Computed values

## Ir4Sb4Se3S (space group R3)
PET-OMAD-S (machine-learned potential) results
energy relative to the composition-weighted average of IrSbSe and IrSbS in their P213 forms: 7.466 meV atom⁻¹

## PbMgSn2SeS3 (space group Cm)
DFT-r2SCAN results
remark: doubtful
electron effective mass: 0.30 m0

## Al4Hf2ZrC6 (space group R3m), N_{C} defect (site 2 of 6), substitution level 1/24
DFT-r2SCAN results
a-axis length: 3.314 angstrom
cell parameter along the c axis: 48.92 angstrom
mean distance between the dopant and its 5 nearest neighbours: 2.052 angstrom
ΔV_atom/V_atom: -0.551 %

## K2MnU3O12 (space group R-3m)
r2SCAN+U results
energy separation to the next valence band of the same spin: 0.00 eV

## ErBi2O4I (space group P4/mmm), electrons
DFT-HSE06 results
(PF/τ)_max (300 K): 2.2 ×10¹⁰ W/(m K² s)
(PF/τ)_max (600 K): 6.1 ×10¹⁰ W/(m K² s)
(PF/τ)_max (900 K): 11 ×10¹⁰ W/(m K² s)

## Sc5Ti3N8 (space group R-3m)
DFT-r2SCAN results
scandium 3d occupation number per atom: 1.5
scandium 3d band centre (filled states only, Fermi level at zero): -4.14 eV
titanium 3d occupation number per atom: 2.3
titanium 3d band centre (filled states only, Fermi level at zero): -3.98 eV
nitrogen 2p occupation number per atom: 4.2
nitrogen 2p band centre (filled states only, Fermi level at zero): -4.48 eV

## fcc Pt (111)/tetragonal W5Si3 (110) stack
r2SCAN+rVV10 results
interfacial work of separation: 5.28 J/m2
closest atomic contact across the interface: 2.43 angstrom
work function of Pt minus that of W5Si3: 1.15 eV

## KTl2InBr4 (space group P2/m)
r2SCAN+rVV10 results
energy separation between the two highest valence bands: 1.72 eV

## EuIr2Ge2 (space group I4/mmm)
DFT-r2SCAN results
reflectance dip wavelength: 480 nm
reflectance at the dip minimum: 37 %

## MgZn2S3 (space group Imm2), at 600 kelvin
DFT-r2SCAN results
phonon frequency at which cumulative κ_lat reaches 50% of the total: 46 cm⁻¹
phonon frequency at which cumulative κ_lat reaches 90% of the total: 109 cm⁻¹

## L12 Mn3Sb, (111) surface plane
DFT-r2SCAN results
workfunction: 4.03 eV

## CsSbH2Br8 (space group P-1)
r2SCAN+rVV10 results
electron effective mass along [1−10]: 0.82 m0
effective mass of electrons at an angle of 13° to [11−1]: 16 m0
electron effective mass at 19° from the c axis: 43 m0

## CaFe2O4 (space group Pnma)
DFT-HSE06 results
optical dielectric constant: 5.09
RI: 2.26
n_max − n_min: 0.081
reflectivity below the band gap: 0.149
electronic polarisability: 10.3 Å³ per formula unit

## α-Ta2C (space group P-3m1), migration of the tantalum vacancy, path: the easiest
r2SCAN on a learned potential's paths results
migration energy: 3.07 eV

## monoclinic Ga2O3, S_{O}-F_{O} associate
DFT-r2SCAN results
remark: the host may rearrange around F_O–S_O(+5); F_O–S_O(+5) may not be converged; S_O(+4) may not be converged; the host may rearrange around S_O(+4)
pair binding energy for F_{O}⁺ + S_{O}⁴⁺ → (F_{O}-S_{O})⁵⁺ (energy released on pairing): -1.02 eV

## RuB (space group P63/mmc)
CHGNet 0.3.0 (machine-learned potential) results
volume: 10.2 A^3/atom

## Zr2N2Se (space group P63/mmc)
strained cells' stresses (r2SCAN) results
input longitudinal modulus for the AMSET calculation: 261 GPa

## BiSc4N3 (space group P63/mmc)
DFT-HSE06 results
calculated energy gap including spin-orbit interaction: 0.00 eV

## Pd3P2S8 (space group P-3m1), F_{S} defect, defect at 2d (1/3, 2/3, 0.6), optimal synthesis conditions for its formation
r2SCAN+rVV10 with HSE06 band edges results
defect formation energy at mid-gap: 0.84 eV

## Fe6CoRh (space group P4/mmm)
DFT-r2SCAN results
Im ε_inter at ħω = 0.5 eV: 69
Im ε_inter at ħω = 0.75 eV: 44
Im ε_inter at ħω = 1 eV: 31
Im ε_inter at ħω = 1.25 eV: 28
Im ε_inter at ħω = 1.5 eV: 26
Im ε_inter at ħω = 2 eV: 23

## Fm-3m Xe(111) on P21/c TaON(100)
r2SCAN+rVV10 results
interfacial work of separation: 0.208 J/m2
closest atomic contact across the interface: 3.37 angstrom
interfacial dipole: -0.364 eV

## Li8Mn2Pa2O11 (space group P1)
r2SCAN+U results
elastic constant C24: 4.2 GPa
elastic constant C25: -8.1 GPa
elastic constant C26: -25.2 GPa
elastic constant C34: -6.0 GPa
elastic constant C35: -13.5 GPa
elastic constant C36: 10.1 GPa

## InZrSe2 (space group P-3m1)
r2SCAN+rVV10 results
In-5s N(EF) per eV per In atom: 0.060
In-5p N(EF) per eV per In atom: 0.37
Zr-4d N(EF) per eV per Zr atom: 0.82
Se-4p N(EF) per eV per Se atom: 0.080

## CuAgZnBr4 (space group P1), ordering with P1 symmetry, 50% of pairs unlike
PET-OMAD-S (machine-learned potential) results
formation energy: -0.60 eV atom⁻¹